Computed values

1. Cs₂Cu₂TiTe₄ (space group C222, #21): r2SCAN+rVV10 calculated E_gap 1.11 eV
2. GdTi₀.₅Cr₀.₅O₃ (space group Pnma, #62), random alloy: HSE06 calculated E_gap 1.92 eV
3. KNaZnTe2 (space group C2/c): HSE06 calculated E_gap 2.67 eV
4. BaAgRu2O8 (space group C2/m): r²SCAN calculated E_gap 0.00 eV
5. ScN (space group R3m, #160): r²SCAN calculated E_gap 3.05 eV; vs experiment: ScN (Fm-3m): band gap 0.9 eV
6. MgCu₂ZnGa₂ (space group P3̄m1, #164): r²SCAN calculated E_gap 0.00 eV
7. HgAuUTe₃ (space group Cmcm, #63): HSE06 calculated E_gap 0.00 eV
8. C13H8BrNOS (space group P21): HSE06 calculated E_gap 3.37 eV